Calculated properties

Crystal & Space group & Case & Functional & Remark & Result \\
\hline
(21-31)-oriented BeF4Li2 surface & R-3 & Li termination above Li and 3 F, from the bulk band edges & HSE06 hybrid DFT & - & surface ionization potential (IP) 10.32 eV \\
NaRb3Se2 & Ibam & - & HSE06 hybrid DFT & - & calculated energy gap 2.74 eV \\
RuSiTi & Pnma & - & r2SCAN meta-GGA & - & one-dimensional rms displacement of Ti atoms at 298 K 0.078 Å; one-dimensional rms displacement of Ru atoms at 298 K 0.060 Å; one-dimensional rms displacement of Si atoms at 298 K 0.070 Å \\
CaO2 & C2/c & at T = 300 K & r2SCAN meta-GGA & - & 3rd-order/2nd-order force ratio in percent for thermal displacements with classical statistics 23; four-phonon percentage of the total scattering rate of heat-carrying phonons 11; percentage contribution of tunneling to thermal conductivity 2 \\
AgGaZn2 & R3m & - & HSE06 hybrid DFT & without LO-TO splitting & highest phonon wavenumber at q = 0 (without LO–TO splitting) 202 cm⁻¹ \\
HfInRh4Zn2 & P4/mmm & - & PBEsol + SOC & - & relative increase in electrical resistivity with temperature at 300 K 0.36 % per K; electrical resistivity at 77 K 1.4 μΩ·cm; 300 K resistivity of a 8 nm line along the most conductive of the three axes 22 μΩ·cm; current-weighted electron mean free path at 300 K 36 nm; Drude lifetime τD at T = 300 K 48 fs; electron thermal conductivity ke at 300 K (WF law) 89 W/mK \\
La18.18Hf18.18O63.64 glass & - & Nb incorporated on the Hf site (NbHf) & HSE06 hybrid DFT & this method missed its lab check; a learned potential made the glass; only 2 of 6 sites gave a value & std. dev. over sites, vertical level vs. VBM, 0 → -1 0.20 eV \\
LaScO3 & I4/mcm & - & r2SCAN meta-GGA & has imaginary modes & most negative phonon frequency -158 cm⁻¹; maximum phonon frequency 745 cm⁻¹; highest LO phonon frequency at Γ 745 cm⁻¹ \\
Pt2Se5Te3Zr2 & Pm & - & r²SCAN+rVV10 & - & density of states within about 0.4 eV of the Fermi energy 0.226 states/eV per atom \\
Ca0.5Pb0.5SnO3/KNb0.25Sb0.75O3, strained to PrScO3 (001) & - & - & a dielectric-dependent hybrid + SOC & - & barrier height for holes going from Ca0.5Pb0.5SnO3 to KNb0.25Sb0.75O3 0.877 eV; calculated band gap of Ca0.5Pb0.5SnO3 3.302 eV; calculated band gap of KNb0.25Sb0.75O3 2.754 eV \\
KNbS2 & P63/mmc & n-type carriers & HSE06 + SOC & - & Seebeck coefficient (1e+18 cm⁻³ doping, 300 K) -606 μV/K; Seebeck coefficient (1e+19 cm⁻³ doping, 300 K) -409 μV/K; Seebeck coefficient (1e+20 cm⁻³ doping, 300 K) -226 μV/K \\
La6FeNiIn2 & I4mm & - & r2SCAN meta-GGA & - & minimum La–Fe interatomic distance 2.33 Å; minimum La–Ni interatomic distance 2.69 Å; minimum La–In interatomic distance 3.75 Å \\
CuS2SeSrY & Cmcm & - & r²SCAN shifted to the HSE06 gap & - & zero-frequency electronic refractive index 2.42; electronic dielectric constant 5.88; refractive index at a wavelength of 589 nm 2.58; long-wavelength Δn 0.085; Δn at 589 nm 0.106; direct optical absorption onset E_onset at 1 μm⁻¹ 2.85 eV \\
NiAs-type NiSe & - & - & r2SCAN meta-GGA & - & elastic constant C11 166 GPa; elastic constant C12 72.0 GPa; elastic constant C13 66.1 GPa; elastic constant C33 131 GPa; elastic constant C44 39.4 GPa \\
Im-3m Fe(110) on R-3c AlF3(10-14) & - & - & r²SCAN+rVV10 & - & shortest interfacial contact distance 2.15 Å; interface dipole barrier -1.85 eV \\
amorphous Fe56Nb20B13Ga11 & - & - & r2SCAN meta-GGA & a learned potential made the glass & specific heat capacity in the harmonic approximation at 500 K 0.404 kJ/(kg K); specific heat capacity in the harmonic approximation at 600 K 0.410 kJ/(kg K) \\
AgAu2Cu & P4/mmm & - & r2SCAN meta-GGA & - & abs. cross section per particle volume (small sphere in water, 400–700 nm) 31 μm²/μm³; abs. cross section per particle volume (small sphere in water, 700–1350 nm) 0.99 μm²/μm³ \\
(103)-oriented CuGa4Mg2 surface & P4/mmm & - & r2SCAN meta-GGA & - & γ_surf 0.64 J m⁻² \\
PbGe5 & P-4m2 & - & DFT-LDA & - & density of states within about 0.4 eV of the Fermi energy 0.143 states/eV per atom \\
Cs2GeS4 & C2/m & at T = 300 K & r²SCAN+rVV10 & - & lattice thermal conductivity κL 0.72 W/mK; isotope-pure lattice thermal conductivity (LTC) 0.73 W/mK; lattice thermal conductivity at a grain size of 100 nm 0.58 W/mK; lattice heat diffusivity 0.60 mm²/s; volumetric heat capacity at constant volume 1.20 MJ/(m³ K); heat-capacity-weighted anharmonic phonon linewidth as a percentage of frequency 4.3 \\
GaF3 & R-3c & interstitial H, in the growth that favours it most & r²SCAN with HSE06 band edges & further charges may be stable & ΔHf (EF = E_VBM + Eg/2) 0.12 eV \\
O2Ru & P42/mnm & - & DFT (PBEsol) & - & lowest zone-center optical phonon frequency (negative if imaginary) 180.0 cm⁻¹ \\
HgMnO8Se2 & C2/m & - & r²SCAN+U & - & mean atoms-in-molecules (AIM) charge on Hg 1.25 e; mean atoms-in-molecules (AIM) charge on Mn 1.66 e; mean atoms-in-molecules (AIM) charge on Se 2.98 e; mean atoms-in-molecules (AIM) charge on O -1.11 e \\
CrGa2Ti8 & Immm & - & r2SCAN meta-GGA & - & resistivity × MFP, worst axis 42.7 ×10⁻¹⁶ Ω m² \\
ClEuF & P4/nmm & - & r2SCAN meta-GGA & - & depth of the other spin channel's band edge below the valence band maximum 4.95 eV; opposite-spin conduction band edge above the CBM 0.32 eV \\
MnC4H4O4·4H2O & P-1 & - & r²SCAN+U+rVV10 & - & slope of Eg versus pressure -179 meV/GPa; calculated dE_g/d ln V 4.74 eV; calculated volume deformation potential of the minimum direct band gap 4.19 eV; logarithmic volume derivative of the magnetic moment 0.00; modulus of hydrostatic compression 26.6 GPa \\
CaSnO3 (010) [Pnma] covered by MgAl2O4 (100) [Fd-3m], lattice match 2 & - & - & r²SCAN+rVV10 & - & shortest interfacial contact distance 1.82 Å \\
Au2Se3TeY6 & C2/m & - & r²SCAN+rVV10 & - & free-carrier plasma energy without interband screening 2.71 eV; lowest of the three principal unscreened plasma energies 2.31 eV; lowest plasmon excitation energy 14.89 eV; fraction of incident sunlight absorbed by an opaque specimen 55 %; daylight transmittance of a 10 nm film 50 %; hyperbolic spectral bandwidth Δ(ħω) 0.00 eV \\
Mg2Pd3Sn & R-3m & - & r2SCAN meta-GGA & - & calculated E_gap with SO coupling 0.00 eV \\
Sr2CrWO6 & I4/m & - & MACE-MPA-0 (machine-learned potential) & without LO-TO splitting & highest phonon wavenumber at q = 0 (without LO–TO splitting) 766 cm⁻¹ \\
(101)-oriented HfZn5Zr4 surface & P4/mmm & ZrZn termination above ZrZn and HfZn & r2SCAN meta-GGA & - & γ_surf 2.04 J m⁻² \\
K3NpCl6 & P21/c & - & r²SCAN+rVV10 & - & magnetization M 0.40 μB/atom \\